Calculated properties

Formula; Space group; Functional; Remark; Result
PtHg; P4/mmm; r2SCAN; -; unit cell volume (Z = 1) 35.50 Å³
La3AsN2; Pmmn, orthorhombic; r2SCAN; -; unit cell volume (Z = 2) 279.6 Å³
alpha-caesium tin bromide; -; r2SCAN; -; "unit cell volume 199.4 Å³; number of formula units Z 1"
Zr2Ge2TeSe; P4mm, tetragonal; MACE-MPA-0 (machine-learned potential); doubtful: it relaxed to a cell whose proportions differ from the given one's by over 8%; "unit cell volume 122.9 Å³; number of formula units Z 1"